DFT results

- TiFeIn5 in P4/mmm: r²SCAN volume of the unit cell 145.5 Å³, number of formula units Z 1, volume per atom 20.78 Å³
- monoclinic Ga2CuBa8 in C2/m, No. 12: r²SCAN unit cell volume (22 atoms) 955.0 Å³, volume per atom 43.41 Å³
- orthorhombic KInTe2O6 in Pnma, No. 62: RPBE volume of the unit cell (40 atoms) 756.0 Å³
- orthorhombic VMnLiO5 in Pmn21, No. 31: PBE+U unit cell volume (Z = 2) 194.9 Å³, volume per atom 12.18 Å³
- trirutile-type Li2MoF6 in P42/mnm: r2SCAN+U cell volume (18 atoms) 198.9 Å³, volume per atom 11.05 Å³
- triclinic MnSb2H4F16 in P-1, No. 2: r2SCAN+U+rVV10 unit cell volume (Z = 1) 270.9 Å³, volume per atom 11.78 Å³
- Ca2NBr in R-3m: r²SCAN unit cell volume (hexagonal axes, Z = 3) 245.5 Å³
- Cu3Si in Pmmn: r²SCAN unit cell volume (8 atoms) 93.12 Å³
- hexagonal InB3N2As2 in P-6m2, No. 187: vdW-DF3-opt1 unit cell volume (8 atoms) 137.4 Å³
- α-AlAsO4: GGA-PBEsol unit cell volume (Z = 3) 249.9 Å³
- tetragonal FeCaN in P42/mmc, No. 131: r²SCAN unit cell volume 93.72 Å³, number of formula units Z 2, volume per atom 15.62 Å³
- cubic InWTi2 in Fm-3m, No. 225: r²SCAN volume of the conventional unit cell 273.6 Å³, number of atoms in the cell 16, volume per atom 17.10 Å³